DFT results

The neutral Li interstitial in TlGeSbBr6 (P312, #149) (27 atoms/cell) was studied in r²SCAN, where its max. displacement of host atoms equals 0.346 Å.
A neutral F interstitial in AuRbF6 (R-3, #148) (24 atoms/cell) was studied in HSE, where its max. displacement of host atoms equals 0.565 Å.
A neutral O interstitial in Zn2ScSbO6 (R3, #146) (40 atoms/cell) was studied in r²SCAN, where its max. displacement of host atoms equals 0.708 Å.
Within r²SCAN, the neutral Li interstitial in GeSi6C6Sn (Cm, #8) (42 atoms/cell) is found to have a max. displacement of host atoms of 0.097 Å.
Within r²SCAN+D3(BJ), a neutral Se vacancy (site 5 of 5) in TaSn4Se10 (P-3m1) (45-atom cell) (remark: doubtful: the cells may differ in a second way, such as a distortion that only some of them made, so their differences needn't come from the stated change) is found to have a max. displacement of host atoms of 0.605 Å.
Within r²SCAN, the neutral H interstitial in Pd9ZrHf2 (P4/mmm, #123) (24 atoms/cell) is found to have a max. displacement of host atoms of 0.108 Å.